Within MACE-MPA-0 (machine-learned potential), orthorhombic HgAlNO [No. 51] is found to have a volume of the conventional unit cell (8 atoms) of 128.7 Å³ and a volume per atom of 16.09 Å³.

orthorhombic Mg2CrWO8 [No. 38] was studied in CHGNet 0.3.0 (machine-learned potential), where its unit cell volume equals 323.7 Å³, its number of formula units Z equals 2 and its volume per atom equals 13.49 Å³.

Sc3B3C7 [Pm] was studied in DFT (PBE), where its unit cell volume equals 116.9 Å³ and its number of atoms in the cell equals 13.

Within DFT (r2SCAN), Ti6SnBi2 [P-62m] is found to have a cell volume (Z = 1) of 178.5 Å³ and a volume per atom of 19.83 Å³.

Within DFT (LDA), CoNi2 [P-3m1] is found to have a volume of the conventional unit cell (Z = 1) of 30.04 Å³ and a volume per atom of 10.01 Å³.

rhombohedral ordered Cd0.4Zn0.6S0.8Se0.2 [No. 160] was studied in DFT (PBEsol), where its unit cell volume (hexagonal axes) equals 658.8 Å³ and its number of atoms in the cell equals 30.

tetragonal YHfCu4 [No. 123] was studied in DFT (r2SCAN), where its cell volume (Z = 1) equals 96.54 Å³.

monoclinic BaGa2SnO6 [No. 12] was studied in hybrid DFT (HSE06), where its volume of the unit cell equals 297.8 Å³ and its number of formula units Z equals 2.